DFT results

Crystal, Space group, Functional, Remark, Result
YWB₄, "Pbam, #55", r2SCAN with spin–orbit coupling, "The undoped crystal's own electrons and holes change the coefficient by 10 μV/K or more up to 10¹⁸ per cm³ at 300 K, up to 10¹⁹ at 600 K and up to 10²⁰ at 900 K, and the second set's often at heavier doping and lower temperature too. Those values, of which some even have their sign reversed, hang on the gap, and on giving electrons and holes the same relaxation time. r2SCAN usually makes a gap too narrow. HSE06 gives these bands a gap of 0.44 eV", undoped Seebeck coefficient with scattering by density of states (300 K) 238 μV/K; undoped Seebeck coefficient with scattering by density of states (600 K) 112 μV/K; undoped Seebeck coefficient with scattering by density of states (900 K) 30 μV/K
Ba₃Hf₂S₇, "I4/mmm, #139", r2SCAN with spin–orbit coupling, "The undoped crystal's own electrons and holes change the coefficient by 10 μV/K or more up to 10¹⁸ per cm³ at 900 K, and the second set's often at heavier doping and lower temperature too. Those values hang on the gap, and on giving electrons and holes the same relaxation time. r2SCAN usually makes a gap too narrow. HSE06 gives these bands a gap of 1.49 eV", undoped Seebeck coefficient with scattering by density of states (600 K) -874 μV/K; undoped Seebeck coefficient with scattering by density of states (900 K) -602 μV/K